Computed values

Crystal; Symmetry; System; Method; Largest shift of a host atom [Å]
MgHg4Te5; Cm; neutral Mg interstitial, 30-atom cell; DFT (r2SCAN); 0.718
Zn5Mg3S8; P3m1; neutral native S interstitial (S_i), simulation box of 48 atoms; DFT (r2SCAN); 1.231
Sc4PAsSb2; P2/m; neutral native As interstitial (As_i), simulation box of 32 atoms; DFT (r2SCAN); 0.380
CuRh2Sr3; R-3c; neutral native Cu interstitial (Cu_i), simulation box of 24 atoms; DFT (r2SCAN); 0.360
SnHgSr; Cmc2_1; neutral interstitial C (C_i), simulation box of 24 atoms; DFT (PBEsol); 1.080
InAgGeO4; I-4; neutral native O interstitial (O_i), simulation box of 28 atoms; DFT (r2SCAN); 0.999